First-principles data

[r2SCAN] La2RuGa10 (space group I4/mmm): mass density = 7.063 g/cm³, average distance from each atom to its closest neighbor = 2.621 angstrom, unit-cell parameter a = 4.328 angstrom, c lattice constant = 27.02 angstrom, avg. NN distance at the Ru site (8 neighbors) = 2.538 angstrom
[r2SCAN+rVV10] C15H14FNO2 (space group P-1): average Bader charge of C = 0.17 e, average Bader charge of H = 0.14 e, average Bader charge of O = -1.24 e, average Bader charge of N = -1.34 e, average Bader charge of F = -0.69 e
[HSE06] Sr2HgPBi (space group P21/m), V(Sr)^× (3-fold site), relative to the pure elements, supercell of 30 atoms (remark: doubtful: it includes the strain energy of another functional's geometry): E_f = 4.4 eV
[r2SCAN] ZnScInF6 (space group P312): ΔE_hull = 67 meV atom⁻¹, cohesive energy per atom = 4.57 eV/atom, mass density = 3.72 g/cm³
[r2SCAN+U] Li2Cu2O(SO4)2 (space group P42/m): largest sphere-integrated spin magnetic moment = 0.70 Bohr magnetons, min E(other magnetic orders) − min E(altermagnetic orders) = -1.9 meV per magnetic atom
[r2SCAN] LaRu2SiC (space group Cmcm): g(E_F) = 0.52 per eV per atom
[r2SCAN+U] FeTiV4O12 (space group C2): magnetic moment = 0.0 μB/atom
[r2SCAN+rVV10] HfSiS (001) on top of sodium sulfide (110) (remark: this method failed a lab check: work of separation): work of separation (WoS) = 0.302 J/m2
[r2SCAN] Y2GeSi (space group Amm2): g(E_F) = 0.45 per eV per atom
[r2SCAN] Cd2Sc3InO8 (space group R-3m): softest optical mode frequency at q = 0 (negative if unstable) = 106.5 cm⁻¹, average ε_∞ = 4.196, directionally averaged long-wavelength refractive index = 2.049, birefringence Δn (n_e − n_o) = 0.005
[r2SCAN] Fe5Pt6Cu (space group Cmmm): resistivity × MFP, worst axis = 15.8 ×10⁻¹⁶ Ω m², spin polarisation of the current = 74 %
[r2SCAN] MgPd5S (space group P4/mmm) (remark: metallic, and in good metals electrons carry most of the heat): ratio of bulk to shear moduli (K/G) = 3.01, longitudinal sound velocity v_L = 4.84 km/s, v_t = 2.32 km/s, v_m = 2.61 km/s, Debye temp. = 314 K, minimum lattice thermal conductivity = 0.86 W m-1 K-1
[PBEsol+DMFT at 600 K with a fixed double counting] LuMgCo2 (space group Pmma), double counting: fixed, bands: pbesol, kelvin: 600: relative DMFT spectral weight of the magnetic ions at the poorer gap edge (taken as 0 for no gap or a gap set by a wide band) = 0.00 %
[r2SCAN] LaNi3Sn2 (space group P-62m): calculated E_g^SOC = 0.00 eV
[r2SCAN] BaWTeO5F2 (space group P21/c), T/K = 300: lattice contribution to the thermal conductivity parallel to a = 0.72 W m-1 K-1, κ_L along b = 1.0 W m-1 K-1, lattice thermal conductivity along the c axis = 1.5 W m-1 K-1
[r2SCAN] TiNiRhAu (space group Pmmm): reflectivity for light of wavelength 450 nm = 67 %, reflectivity for light of wavelength 550 nm = 67 %, reflectivity for light of wavelength 633 nm = 65 %, reflectivity for light of wavelength 650 nm = 65 %